When wurtzite ZnS (biaxially strained by +3% in the (0001) plane) is calculated with PBEsol, the lattice parameter a is 3.892 Å, the c-axis lattice parameter is 6.090 Å, the density is 4.051 g/cm³, the average nearest-neighbor distance is 2.332 Å, the smallest first-neighbour distance of zinc is 2.332 Å and the distance from zinc to the furthest atom in its first coordination sphere is 2.357 Å. Experiment gives unstrained ZnS (hexagonal, P63mc) a = 3.82, c = 6.26 Å. Experiment gives unstrained ZnS (wurtzite 2H, P63mc) a density of 4.09 g/cm³ (X-ray density).
When AgRbSb2Te4 (R-3m) is calculated with r2SCAN+rVV10, the lowest optic-mode frequency ω_opt,min is 27 cm⁻¹ and the highest Γ-point phonon frequency including LO–TO splitting is 163 cm⁻¹.
We ran r²SCAN on LiPdH (P4/mmm) and found that its energy above the convex hull of competing phases is 17 meV atom⁻¹ and its density of states at the Fermi level is 0.14 per eV per atom.
When SnS grown in a hydrogen ambient (10^−2.5 bar, 500 °C, anion share 1) with Na at a doping level of 10^18 cm⁻³ and given a post-growth anneal at 275 °C is calculated with HSE (33% exact exchange) (remark: hydrogen from H2 or its compound with the anion, whichever gives it the lower chemical potential), the acceptor ionization energy is 0.00140 eV.
When a Sc_Zr center in ZrN (I4/mmm) (+3% biaxial strain in the (001) plane, 1/16 doping) is calculated with PBE, the DOS near EF (about ±0.4 eV) is 0.344 states/eV per atom.
We ran PBE on Mn2UP2 (Pnma) and found that its maximum atomic magnetic moment μ_max is 1.71 μ_B, its magnetization is 0.00 T, its abs((N_↑ − N_↓)/(N_↑ + N_↓)) at EF is 0.0 % and its min(E_non-FM) − EFM is -31 meV per magnetic atom.
When SnI2 (C2/m) is calculated with r2SCAN+rVV10, the electron DOS mass is 0.45 m₀, the electron effective mass in the lightest direction is 0.26 m₀, the effective electron mass mn* in the direction of largest mass is 0.83 m₀, the splitting between the lowest and next conduction bands at the conduction band minimum is 0.52 eV, the hole DOS mass is 1.08 m₀ and the smallest principal effective mass of holes is 0.51 m₀.
We ran phonons alone in r2SCAN, at 300 K on Rh2SrBP (I4mm) and found that its electron mean free path λ at room temperature (r2SCAN) is 9.3 nm.
We ran SevenNet-0 (machine-learned potential) on MoCo2Al (P4/mmm) (remark: without LO-TO splitting) and found that its maximum zone-center phonon frequency (no LO-TO splitting) is 325 cm⁻¹.
When Ca3Ga2P4 (C2/c) is calculated with r²SCAN, the net spin moment is 0.00 μ_B/atom.
When VTa4C5 (I4/mmm) is calculated with r²SCAN, the ΔHf is -0.64 eV per atom.
When PdBaPo (P63/mmc) is calculated with HSE06, the calculated band gap is 0.00 eV.
When PtAg2F6 (P-3) is calculated with r²SCAN, the density is 7.19 g/cm³, the energy above the convex hull of competing phases is -63 meV atom⁻¹ and the crystal binding energy relative to isolated atoms is 3.31 eV per atom.
We ran r²SCAN on LiCH3 (I-43m) and found that its bulk modulus B0 is 19 GPa.
We ran r²SCAN on In2MgSe4 (P21/m) and found that its calculated band gap is 1.51 eV.
When MgLuCsSe3 (Cmcm) is calculated with r2SCAN+rVV10, the density is 5.25 g/cm³, the energy above the convex hull of competing phases is 11 meV atom⁻¹ and the crystal binding energy relative to isolated atoms is 4.34 eV per atom.